Crystal  Symmetry  Functional  States at the Fermi level per eV per atom of its element (Sc 3d)  States at the Fermi level per eV per atom of its element (Ti 3d)  States at the Fermi level per eV per atom of its element (As 4s)  States at the Fermi level per eV per atom of its element (As 4p)
TiScAs2  R-3m, rhombohedral  DFT-r2SCAN  0.31  1.32  0.005  0.098